AgGa5Te8 (No. 5) by r2SCAN+rVV10 → nearest neighbours (Ga–Te) 2.57 Å, nearest neighbours (Ag–Te) 2.73 Å
Tl2PbHfCl8 (No. 10) by r2SCAN+rVV10 → nearest neighbours (Hf–Cl) 2.42 Å, nearest neighbours (Pb–Cl) 2.82 Å, nearest neighbours (Tl–Cl) 3.00 Å
BaCaHfZrO6 (No. 216) by DFT-r2SCAN → nearest neighbours (Hf–O) 2.07 Å, nearest neighbours (Zr–O) 2.08 Å, nearest neighbours (Ba–O) 2.93 Å, nearest neighbours (Ca–O) 2.93 Å
Li4SrN2 (No. 141) by DFT-r2SCAN → nearest neighbours (Li–N) 1.90 Å, nearest neighbours (Sr–N) 2.64 Å
Sr2CuGa (No. 11) by DFT-r2SCAN → nearest neighbours (Cu–Ga) 2.45 Å, nearest neighbours (Sr–Cu) 3.10 Å
CsLi2(OH)3 (No. 11) by DFT-r2SCAN → nearest neighbours (O–H) 0.96 Å, nearest neighbours (Li–O) 1.93 Å, nearest neighbours (Cs–O) 3.03 Å
PtRhO4 (P2/m) by DFT-r2SCAN → nearest neighbours (Rh–O) 1.97 Å, nearest neighbours (Pt–O) 1.98 Å
CaNi2In2 (No. 129) by DFT-r2SCAN → nearest neighbours (Ni–In) 2.49 Å, nearest neighbours (Ca–Ni) 3.21 Å
Nb3Mo5 (No. 44) by DFT-r2SCAN → nearest neighbours (Mo–Mo) 2.72 Å, nearest neighbours (Nb–Mo) 2.72 Å
Rb2RhCl6 (No. 225) by r2SCAN+rVV10 → nearest neighbours (Rh–Cl) 2.32 Å, nearest neighbours (Rb–Cl) 3.45 Å
tantalum oxide nitride (TaON) (No. 12) by DFT-r2SCAN → nearest neighbours (Ta–N) 1.91 Å, nearest neighbours (Ta–O) 1.91 Å
C9H14N4O3 (Pc) by r2SCAN+rVV10 → nearest neighbours (C–H) 1.08 Å, nearest neighbours (C–O) 1.22 Å, nearest neighbours (N–N) 1.30 Å, nearest neighbours (C–N) 1.34 Å
ZnAuF6 (No. 14) by DFT-r2SCAN → nearest neighbours (Zn–F) 1.90 Å, nearest neighbours (Au–F) 1.95 Å
Na2BePH (No. 11) by DFT-r2SCAN → nearest neighbours (Be–H) 1.47 Å, nearest neighbours (Be–P) 2.10 Å, nearest neighbours (Na–H) 2.26 Å
Ta2Nb4Au3C3 (No. 15) by DFT-r2SCAN → nearest neighbours (Ta–C) 2.16 Å, nearest neighbours (Nb–C) 2.18 Å, nearest neighbours (Ta–Au) 2.89 Å
CeMo3(BO3)4 (No. 155) by r2SCAN+U → nearest neighbours (B–O) 1.37 Å, nearest neighbours (Mo–O) 2.10 Å, nearest neighbours (Ce–O) 2.46 Å
FeRuIrGa (No. 216) by DFT-r2SCAN → nearest neighbours (Fe–Ir) 2.59 Å, nearest neighbours (Fe–Ru) 2.59 Å, nearest neighbours (Ru–Ga) 2.59 Å
Mg5ZnSn (No. 123) by DFT-r2SCAN → nearest neighbours (Mg–Zn) 2.74 Å, nearest neighbours (Mg–Mg) 2.97 Å, nearest neighbours (Mg–Sn) 3.11 Å
KErSnCl6 (No. 149) by r2SCAN+rVV10 → nearest neighbours (Er–Cl) 2.61 Å, nearest neighbours (Sn–Cl) 2.83 Å, nearest neighbours (K–Cl) 3.10 Å
Gd2Y2CBr5 (C2/m) by r2SCAN+rVV10 → nearest neighbours (Y–C) 2.40 Å, nearest neighbours (Gd–C) 2.53 Å, nearest neighbours (Y–Br) 2.85 Å, nearest neighbours (Gd–Br) 2.91 Å
KCa3RhO6 (No. 167) by DFT-r2SCAN → nearest neighbours (Rh–O) 1.98 Å, nearest neighbours (Ca–O) 2.38 Å, nearest neighbours (K–O) 2.54 Å
Tl3Cu2F7 (No. 139) by r2SCAN+U → nearest neighbours (Cu–F) 1.87 Å, nearest neighbours (Tl–F) 2.83 Å
CeRh2Ge2 (No. 139) by DFT-r2SCAN → nearest neighbours (Rh–Ge) 2.46 Å, nearest neighbours (Ce–Ge) 3.23 Å
Y2TiCo2 (No. 71) by DFT-r2SCAN → nearest neighbours (Co–Co) 2.39 Å, nearest neighbours (Ti–Co) 2.48 Å, nearest neighbours (Y–Co) 2.91 Å
LaCu3Ru4O12 (Im-3) by DFT-r2SCAN → nearest neighbours (Cu–O) 1.93 Å, nearest neighbours (Ru–O) 2.00 Å, nearest neighbours (La–O) 2.64 Å
Co3Si (No. 63) by DFT-r2SCAN → nearest neighbours (Co–Si) 2.30 Å, nearest neighbours (Co–Co) 2.37 Å
Co2MoGa (Fm-3m) by DFT-r2SCAN → nearest neighbours (Co–Ga) 2.54 Å, nearest neighbours (Co–Mo) 2.54 Å
Sc6Ni16Al7 (No. 225) by DFT-r2SCAN → nearest neighbours (Ni–Al) 2.37 Å, nearest neighbours (Sc–Ni) 2.75 Å
V12Ge3As (No. 47) by DFT-r2SCAN → nearest neighbours (V–V) 2.35 Å, nearest neighbours (V–As) 2.63 Å, nearest neighbours (V–Ge) 2.64 Å
Sr2Ru2O7 (No. 227) by DFT-r2SCAN → nearest neighbours (Ru–O) 1.96 Å, nearest neighbours (Sr–O) 2.26 Å
HfIrIn (No. 189) by DFT-r2SCAN → nearest neighbours (Ir–In) 2.70 Å, nearest neighbours (Hf–Ir) 2.88 Å
Ag2Au4Zn5 (P2/m) by DFT-r2SCAN → nearest neighbours (Zn–Zn) 2.56 Å, nearest neighbours (Au–Zn) 2.63 Å, nearest neighbours (Ag–Zn) 2.65 Å